Calculated properties

According to r2SCAN, monoclinic Hf<sub>3</sub>TiRh<sub>4</sub>Ge<sub>4</sub> in Pm, no. 6 has an average of the 9 shortest interatomic distances from the Ge site of 2.658 angstrom.